DFT results

NaFe(SeO$_{4}$)$_{2}$ [#12]
functional: r²SCAN+U
mean Bader atomic volume of sodium: 9.0 Å^3
mean Bader atomic volume of iron: 7.5 Å^3
mean Bader atomic volume of selenium: 8.3 Å^3
mean Bader atomic volume of oxygen: 15.7 Å^3

RuRh$_{3}$Pt$_{12}$ [#123]
functional: r2SCAN
mean Bader atomic volume of ruthenium: 13.1 Å^3
mean Bader atomic volume of rhodium: 13.4 Å^3
mean Bader atomic volume of platinum: 15.5 Å^3

Hg$_{3}$(SeO$_{4}$)(TeO$_{3}$)$_{2}$ [#4]
functional: r²SCAN+rVV10
mean Bader atomic volume of mercury: 18.5 Å^3
mean Bader atomic volume of tellurium: 17.9 Å^3
mean Bader atomic volume of selenium: 8.2 Å^3
mean Bader atomic volume of oxygen: 14.0 Å^3

indium tantalate (InTaO$_{4}$) [#109]
functional: r2SCAN
mean Bader atomic volume of indium: 11.5 Å^3
mean Bader atomic volume of tantalum: 9.1 Å^3
mean Bader atomic volume of oxygen: 13.3 Å^3

Rh$_{5}$Ir [#123]
functional: r2SCAN
mean Bader atomic volume of rhodium: 13.6 Å^3
mean Bader atomic volume of iridium: 14.7 Å^3

BaPd$_{2}$In$_{2}$ [#129]
functional: r2SCAN
mean Bader atomic volume of barium: 26.9 Å^3
mean Bader atomic volume of palladium: 25.4 Å^3
mean Bader atomic volume of indium: 23.1 Å^3

Ba$_{2}$ZnGa$_{2}$ [#71]
functional: r2SCAN
mean Bader atomic volume of barium: 32.1 Å^3
mean Bader atomic volume of zinc: 25.2 Å^3
mean Bader atomic volume of gallium: 31.8 Å^3

tin(II) phosphate (Sn$_{3}$(PO$_{4}$)$_{2}$) [#15]
functional: r2SCAN
mean Bader atomic volume of tin: 23.9 Å^3
mean Bader atomic volume of phosphorus: 2.8 Å^3
mean Bader atomic volume of oxygen: 16.0 Å^3

C18H18CoN4O6 [P-1]
functional: r²SCAN+rVV10
mean Bader atomic volume of nitrogen: 13.3 Å^3
mean Bader atomic volume of hydrogen: 5.0 Å^3
mean Bader atomic volume of cobalt: 9.1 Å^3
mean Bader atomic volume of carbon: 10.1 Å^3
mean Bader atomic volume of oxygen: 15.7 Å^3

Sc$_{2}$PdAl$_{3}$ [#194]
functional: r2SCAN
mean Bader atomic volume of scandium: 12.4 Å^3
mean Bader atomic volume of palladium: 30.5 Å^3
mean Bader atomic volume of aluminum: 16.5 Å^3

GaOF [P21/c]
functional: r2SCAN
mean Bader atomic volume of gallium: 7.8 Å^3
mean Bader atomic volume of oxygen: 14.1 Å^3
mean Bader atomic volume of fluorine: 13.3 Å^3

WFe$_{5}$Al$_{4}$ [#123]
functional: r2SCAN
mean Bader atomic volume of tungsten: 15.9 Å^3
mean Bader atomic volume of iron: 16.4 Å^3
mean Bader atomic volume of aluminum: 7.3 Å^3

K2TlAlF6 [R-3]
functional: r2SCAN
mean Bader atomic volume of potassium: 19.9 Å^3
mean Bader atomic volume of thallium: 28.7 Å^3
mean Bader atomic volume of aluminum: 3.0 Å^3
mean Bader atomic volume of fluorine: 15.5 Å^3

RbTlNpTe$_{3}$ [#11]
functional: r²SCAN+rVV10
mean Bader atomic volume of rubidium: 29.6 Å^3
mean Bader atomic volume of thallium: 29.9 Å^3
mean Bader atomic volume of neptunium: 23.1 Å^3
mean Bader atomic volume of tellurium: 47.3 Å^3

AgNi$_{3}$(HPO$_{4}$)$_{2}$(PO$_{4}$) [#15]
functional: r²SCAN+U
mean Bader atomic volume of silver: 17.2 Å^3
mean Bader atomic volume of nickel: 9.0 Å^3
mean Bader atomic volume of hydrogen: 1.2 Å^3
mean Bader atomic volume of phosphorus: 2.8 Å^3
mean Bader atomic volume of oxygen: 13.0 Å^3

CsSbTe$_{2}$ [#14]
functional: r²SCAN+rVV10
mean Bader atomic volume of cesium: 39.8 Å^3
mean Bader atomic volume of antimony: 30.9 Å^3
mean Bader atomic volume of tellurium: 47.3 Å^3

ScHf3Pt12 [P4/mmm]
functional: r2SCAN
mean Bader atomic volume of scandium: 9.2 Å^3
mean Bader atomic volume of hafnium: 11.3 Å^3
mean Bader atomic volume of platinum: 17.7 Å^3

BaPt$_{2}$SnSb [#11]
functional: r2SCAN
mean Bader atomic volume of barium: 25.1 Å^3
mean Bader atomic volume of platinum: 25.7 Å^3
mean Bader atomic volume of tin: 21.3 Å^3
mean Bader atomic volume of antimony: 23.1 Å^3

K$_{2}$Cu$_{3}$ZrF$_{12}$ [#5]
functional: r²SCAN+U
mean Bader atomic volume of potassium: 22.2 Å^3
mean Bader atomic volume of copper: 9.1 Å^3
mean Bader atomic volume of zirconium: 9.8 Å^3
mean Bader atomic volume of fluorine: 15.7 Å^3

SrNiSb [P63/mmc]
functional: r²SCAN+rVV10
mean Bader atomic volume of strontium: 19.7 Å^3
mean Bader atomic volume of nickel: 20.6 Å^3
mean Bader atomic volume of antimony: 34.6 Å^3

HfPtSn [F-43m]
functional: r2SCAN
mean Bader atomic volume of hafnium: 14.7 Å^3
mean Bader atomic volume of platinum: 26.8 Å^3
mean Bader atomic volume of tin: 22.3 Å^3

MgSbF$_{6}$ [#148]
functional: r2SCAN
mean Bader atomic volume of magnesium: 4.5 Å^3
mean Bader atomic volume of antimony: 11.4 Å^3
mean Bader atomic volume of fluorine: 15.8 Å^3

Rb$_{3}$BiCl$_{6}$ [#14]
functional: r²SCAN+rVV10
mean Bader atomic volume of rubidium: 28.7 Å^3
mean Bader atomic volume of bismuth: 20.1 Å^3
mean Bader atomic volume of chlorine: 37.2 Å^3

TiTaInC [#187]
functional: r2SCAN
mean Bader atomic volume of titanium: 10.1 Å^3
mean Bader atomic volume of tantalum: 14.7 Å^3
mean Bader atomic volume of indium: 23.5 Å^3
mean Bader atomic volume of carbon: 12.3 Å^3

NiCr$_{3}$O$_{6}$ [#146]
functional: r²SCAN+U
mean Bader atomic volume of nickel: 8.6 Å^3
mean Bader atomic volume of chromium: 7.4 Å^3
mean Bader atomic volume of oxygen: 10.9 Å^3

K$_{4}$Au$_{2}$BiAs [#38]
functional: r²SCAN+rVV10
mean Bader atomic volume of potassium: 23.4 Å^3
mean Bader atomic volume of gold: 35.3 Å^3
mean Bader atomic volume of bismuth: 49.0 Å^3
mean Bader atomic volume of arsenic: 39.8 Å^3

Sc$_{4}$Zn$_{2}$Al$_{5}$ [#10]
functional: r2SCAN
mean Bader atomic volume of scandium: 12.2 Å^3
mean Bader atomic volume of zinc: 21.4 Å^3
mean Bader atomic volume of aluminum: 22.2 Å^3

C4H8AgFN8 [P-1]
functional: r²SCAN+rVV10
mean Bader atomic volume of silver: 20.7 Å^3
mean Bader atomic volume of carbon: 5.5 Å^3
mean Bader atomic volume of nitrogen: 16.6 Å^3
mean Bader atomic volume of hydrogen: 2.5 Å^3
mean Bader atomic volume of fluorine: 15.7 Å^3

BaAu$_{9}$Zn$_{3}$ [#12]
functional: r2SCAN
mean Bader atomic volume of barium: 22.7 Å^3
mean Bader atomic volume of gold: 20.5 Å^3
mean Bader atomic volume of zinc: 11.9 Å^3

Nb$_{4}$MoGe$_{3}$ [#140]
functional: r2SCAN
mean Bader atomic volume of niobium: 15.2 Å^3
mean Bader atomic volume of molybdenum: 16.1 Å^3
mean Bader atomic volume of germanium: 17.8 Å^3

Y$_{2}$Pd$_{3}$Sn$_{5}$ [#36]
functional: r2SCAN
mean Bader atomic volume of yttrium: 16.6 Å^3
mean Bader atomic volume of palladium: 22.2 Å^3
mean Bader atomic volume of tin: 23.9 Å^3

Mg$_{3}$AuAl$_{3}$Ge$_{2}$ [#189]
functional: r2SCAN
mean Bader atomic volume of magnesium: 6.4 Å^3
mean Bader atomic volume of gold: 39.3 Å^3
mean Bader atomic volume of aluminum: 9.7 Å^3
mean Bader atomic volume of germanium: 36.8 Å^3